| Formula | Space group | Case | Functional | Result |
|---|---|---|---|---|
| orthorhombic Sc<sub>2</sub>NbC<sub>3</sub> | Immm | spin-orbit: if heavy | r2SCAN with the coupling to phonons | Sommerfeld coefficient γ in r2SCAN, with any correction for spin-orbit coupling 7.52 mJ/(mol K²) |
| cubic PtAg<sub>3</sub> | Pm-3m | - | Eliashberg theory (on r2SCAN's linear response, with PBEsol's spin-orbit correction) | Sommerfeld coefficient γ in r2SCAN, with any correction for spin-orbit coupling 3.34 mJ/(mol K²); superconducting temperature by anisotropic Eliashberg theory in r2SCAN, with any correction for spin-orbit coupling 0.0 K; electron-phonon coupling λ in r2SCAN, with any correction for spin-orbit coupling 0.12; superconducting temperature by isotropic Eliashberg theory in r2SCAN, with any correction for spin-orbit coupling 0.0 K; product of λ and the phonons' mean square energy 23.4 meV²; logarithmic mean energy of the phonons that couple in r2SCAN, with any correction for spin-orbit coupling 11.4 meV |
| hexagonal Y<sub>5</sub>Ge<sub>3</sub> | P6<sub>3</sub>/mcm | - | r2SCAN with the coupling to phonons | Sommerfeld coefficient γ in r2SCAN, with any correction for spin-orbit coupling 12.35 mJ/(mol K²) |
| Ba2TaO4 | I4/mmm | - | Eliashberg theory (on r2SCAN's linear response, with PBEsol's spin-orbit correction) | Sommerfeld coefficient γ in r2SCAN, with any correction for spin-orbit coupling 6.46 mJ/(mol K²); superconducting temperature by anisotropic Eliashberg theory in r2SCAN, with any correction for spin-orbit coupling 0.3 K; electron-phonon coupling λ 0.38; superconducting temperature by isotropic Eliashberg theory 0.3 K; London penetration depth without defects in r2SCAN, with any correction for spin-orbit coupling 73 nm; coherence length without defects in r2SCAN, with any correction for spin-orbit coupling 1732 nm |
| orthorhombic Y<sub>3</sub>Ni<sub>2</sub>B<sub>6</sub> | Immm | spin-orbit: if heavy | r2SCAN with the coupling to phonons | Sommerfeld coefficient γ in r2SCAN, with any correction for spin-orbit coupling 12.47 mJ/(mol K²) |
| V3Mo3Si2 | R32 | - | r2SCAN with the coupling to phonons | Sommerfeld coefficient γ in r2SCAN, with any correction for spin-orbit coupling 9.70 mJ/(mol K²) |
| hexagonal CaC<sub>6</sub> | P6/mmm | spin-orbit: if heavy | r2SCAN with the coupling to phonons | Sommerfeld coefficient γ in r2SCAN, with any correction for spin-orbit coupling 7.59 mJ/(mol K²) |
| pyrite-type CuSe<sub>2</sub> | - | - | r2SCAN with the coupling to phonons | Sommerfeld coefficient γ in r2SCAN, with any correction for spin-orbit coupling 6.56 mJ/(mol K²) |
| tetragonal Mg<sub>3</sub>HfIr<sub>4</sub> | P4/mmm | - | Eliashberg theory (on r2SCAN's linear response, with PBEsol's spin-orbit correction) | Sommerfeld coefficient γ in r2SCAN, with any correction for spin-orbit coupling 7.53 mJ/(mol K²); superconducting temperature by anisotropic Eliashberg theory in r2SCAN, with any correction for spin-orbit coupling 0.0 K; electron-phonon coupling λ 0.17; superconducting temperature by isotropic Eliashberg theory in r2SCAN, with any correction for spin-orbit coupling 0.0 K; product of λ and the phonons' mean square energy in r2SCAN, with any correction for spin-orbit coupling 52 meV²; logarithmic mean energy of the phonons that couple 13.4 meV |
| Ca2PdCu2 | Immm | - | r2SCAN with the coupling to phonons | Sommerfeld coefficient γ in r2SCAN, with any correction for spin-orbit coupling 6.11 mJ/(mol K²) |
| tetragonal LaPdZnSi<sub>2</sub> | I-4m2 | - | r2SCAN with the coupling to phonons | Sommerfeld coefficient γ in r2SCAN, with any correction for spin-orbit coupling 3.63 mJ/(mol K²) |
| orthorhombic TiVC<sub>2</sub> | Pmmn | spin-orbit: if heavy | r2SCAN with the coupling to phonons | Sommerfeld coefficient γ in r2SCAN, with any correction for spin-orbit coupling 7.23 mJ/(mol K²) |
| hexagonal Ba<sub>3</sub>Al<sub>3</sub>Ge<sub>2</sub>Si | P-62m | spin-orbit: if heavy | r2SCAN with the coupling to phonons | Sommerfeld coefficient γ in r2SCAN, with any correction for spin-orbit coupling 23.02 mJ/(mol K²) |
| hexagonal Mg<sub>2</sub>Nb<sub>3</sub>AlB<sub>12</sub> | P6/mmm | spin-orbit: if heavy | r2SCAN with the coupling to phonons | Sommerfeld coefficient γ in r2SCAN, with any correction for spin-orbit coupling 16.26 mJ/(mol K²) |
| orthorhombic Ta<sub>4</sub>W<sub>3</sub>Ru | Pmmm | - | Eliashberg theory (on r2SCAN's linear response, with PBEsol's spin-orbit correction) | Sommerfeld coefficient γ in r2SCAN, with any correction for spin-orbit coupling 9.50 mJ/(mol K²); superconducting temperature by anisotropic Eliashberg theory in r2SCAN, with any correction for spin-orbit coupling 0.0 K; electron-phonon coupling λ 0.223; superconducting temperature by isotropic Eliashberg theory in r2SCAN, with any correction for spin-orbit coupling 0.0 K; product of λ and the phonons' mean square energy in r2SCAN, with any correction for spin-orbit coupling 85 meV²; logarithmic mean energy of the phonons that couple 17.9 meV |
| NiP3 | Im-3 | - | r2SCAN with the coupling to phonons | Sommerfeld coefficient γ in r2SCAN, with any correction for spin-orbit coupling 7.39 mJ/(mol K²) |
| tetragonal TiV<sub>3</sub>O | P4/mmm | spin-orbit: if heavy | r2SCAN with the coupling to phonons | Sommerfeld coefficient γ in r2SCAN, with any correction for spin-orbit coupling 11.12 mJ/(mol K²) |
| Ti3TlN | Cmcm, No. 63 | - | Eliashberg theory (on r2SCAN's linear response, with PBEsol's spin-orbit correction) | Sommerfeld coefficient γ in r2SCAN, with any correction for spin-orbit coupling 11.33 mJ/(mol K²); superconducting temperature by anisotropic Eliashberg theory in r2SCAN, with any correction for spin-orbit coupling 0.5 K; electron-phonon coupling λ 0.40; superconducting temperature by isotropic Eliashberg theory 0.4 K; London penetration depth without defects in r2SCAN, with any correction for spin-orbit coupling 76 nm; coherence length without defects in r2SCAN, with any correction for spin-orbit coupling 653 nm |
| orthorhombic Sc<sub>3</sub>Sb<sub>2</sub>Se | Immm | - | Eliashberg theory (on r2SCAN's linear response, with PBEsol's spin-orbit correction) | Sommerfeld coefficient γ in r2SCAN, with any correction for spin-orbit coupling 6.28 mJ/(mol K²); superconducting temperature by anisotropic Eliashberg theory in r2SCAN, with any correction for spin-orbit coupling 0.0 K; electron-phonon coupling λ 0.24; superconducting temperature by isotropic Eliashberg theory in r2SCAN, with any correction for spin-orbit coupling 0.0 K; product of λ and the phonons' mean square energy in r2SCAN, with any correction for spin-orbit coupling 100 meV²; logarithmic mean energy of the phonons that couple in r2SCAN, with any correction for spin-orbit coupling 18.2 meV |